First-principles data

[r2SCAN] Sn₄Cd₄O₁₁ (space group P1, triclinic): ΔH_f = -1.51 eV/atom
[r²SCAN + SOC] CrSiSe₃ (space group R3̄, rhombohedral): magnetic anisotropy energy density = -0.052 MJ/m³, magnetic anisotropy energy (MAE) = -0.036 meV per magnetic atom
[r2SCAN] Sn₃Au₄Sr₂Sb (space group P4̄m2, tetragonal), 121Sb Mössbauer parameters: antimony isomer shift referenced to InSb = -1.89 mm/s, Sb quadrupole coupling constant = 5.17 mm/s, V_zz(Sb) = -11.8 ×10²¹ V/m², (V_xx − V_yy)/V_zz at the Sb site = 0.00
[r²SCAN with HSE06 band edges] Ti₄Ba₂O₉F₂ (space group C2/m, monoclinic), F antisite on the O site (FO), 4i site at (0.12, 0, 0.35), under the growth conditions most favorable for the defect (remark: further charges may be stable): formation energy at the VBM for charge state +1 = -3.36 eV
[LAK] SnMg₆O₈ (space group Fm3̄m, cubic) (remark: doubtful): reciprocal of the direction-averaged inverse hole effective mass = 1.593 m_e
[r2SCAN] MnCo₃S₄ (space group P4̄3m, cubic): shear modulus G = 27.6 GPa, elastic modulus = 67.1 GPa, Poisson ratio = 0.21, theoretical density = 3.87 g/cm^3, K = 39.1 GPa, universal elastic anisotropy (A_U) = 0.04
[r2SCAN] NdNiC2 (space group Amm2): phonon energy at which the cumulative resistivity at 77 K reaches 50% of its total = 14 meV
[HSE06] W₃UK₂O₁₂ (space group R3̄m, rhombohedral): computed bandgap E_g for a single spin orientation = 3.79 eV
[r2SCAN] In₂Ba₃Si₂ (space group Immm, orthorhombic): 5p orbital population per Ba atom (occupied states) = 6.0, centroid of the occupied Ba 5p PDOS (E_F = 0) = -13.99 eV, 5s orbital population per In atom (occupied states) = 1.2, centroid of the occupied In 5s PDOS (E_F = 0) = -5.85 eV, 5p orbital population per In atom (occupied states) = 2.5, centroid of the occupied In 5p PDOS (E_F = 0) = -2.46 eV
[GW (G0W0 from r²SCAN)] C₄H₁₀F₄GeS₂ (space group P2₁/c, monoclinic), at 3 gigapascals: computed E_g = 7.60 eV
[r²SCAN+rVV10 with HSE06 band edges] C₁₄H₁₀N₆S₄Zn (space group P2₁2₁2, orthorhombic), N-site vacancy (VN), Wyck. 4c, x/a = 0.11, y/b = 0.05, z/c = 0.4 (remark: further charges may be stable): (1+/0) charge transition level above the VBM = 1.10 eV, (1+/0) charge transition level below the CBM = 1.53 eV
[HSE06] CdK₂O₂ (space group Pbcn, orthorhombic), interstitial K (Kᵢ): (1+/0) charge transition level above the VBM = 2.67 eV, (1+/0) charge transition level below the CBM = 0.06 eV
[r²SCAN+D3(BJ)] VAlGaInAs₄ (space group Pm, monoclinic), uniaxial [100] strain of +1.6%: cell volume per atom = 24.2 Å³/atom
[r²SCAN+U shifted to the HSE06 gap] Mn₃Fe₂SnP₆O₂₄ (space group P1, triclinic): refractive index n (λ → ∞) = 1.89, high-frequency relative permittivity = 3.57, index of refraction n for 589 nm light = 2.09, long-wavelength refractive-index anisotropy = 0.069, birefringence value (Δn) at λ = 589 nm = 0.141, direct-transition absorption onset at α = 1 × 10⁴ cm⁻¹ = 1.95 eV
[r2SCAN] TmRh2Ge2 (space group I4/mmm): resistivity × MFP, worst axis = 20.4 ×10⁻¹⁶ Ω m²
[r²SCAN+rVV10 shifted to the HSE06 gap] YH₂Br (space group R3̄m, rhombohedral): real part of the refractive index at 589 nm with the electric field perpendicular to c = 2.47, refractive index along the c axis at 589 nm = 2.23
[HSE06] LiNbO3-type ZnTiO3 (space group R3c): unit-cell parameter a = 5.088 angstrom, length of lattice vector c = 13.73 angstrom, theoretical density = 5.217 g/cm^3, avg. NN distance r_NN = 1.887 angstrom, mean bond length at the Zn site for 6-fold coordination = 2.135 angstrom; vs measured: a = 5.095, c = 13.718 Å (LiNbO3 type); ZnTiO3 (R-3): density 5.16 g/cm³
[QSGW with the vertex] Ca2In2S5 (space group P-3m1): E_g (QSGW with vertex corrections) = 2.44 eV, vertex-corrected QSGW direct band gap = 2.44 eV
[r²SCAN + SOC] Ge₂OF₅ (space group C2/m, monoclinic), conduction-band electrons: maximum power factor per unit relaxation time (PF/τ) at 300 K = 3.2 ×10¹⁰ W/(m K² s), maximum power factor per unit relaxation time (PF/τ) at 600 K = 8.8 ×10¹⁰ W/(m K² s), maximum power factor per unit relaxation time (PF/τ) at 900 K = 15 ×10¹⁰ W/(m K² s)
[r²SCAN+rVV10 with HSE06 band edges] PbI2 on HfNBr (remark: this method failed a lab check: barrier for holes): E_v(HfNBr) - E_v(PbI₂) = -0.205 eV
[r²SCAN+U] nickel aluminate (space group Cm, monoclinic): cell volume per atom = 9.3 Å³/atom
[r²SCAN+D3(BJ)] RbTaH6 (space group Pmmm), at 2.5 GPa: unit-cell parameter a = 3.198 angstrom, cell length b = 3.959 angstrom, length of lattice vector c = 6.836 angstrom, theoretical density = 5.228 g/cm^3, avg. NN distance r_NN = 1.966 angstrom
[r2SCAN] HfZn₂GeO₆ (space group C2/m, monoclinic): theoretical density = 6.44 g/cm^3, energy above the convex hull of competing phases = 30 meV/atom, E_coh per atom = 5.36 eV/atom
[r2SCAN] MnPdPtAl (space group F-43m): mean net atomic charge of Mn from Bader analysis = 0.96 e, mean net atomic charge of Pd from Bader analysis = -0.98 e, mean net atomic charge of Pt from Bader analysis = -1.90 e, mean net atomic charge of Al from Bader analysis = 1.92 e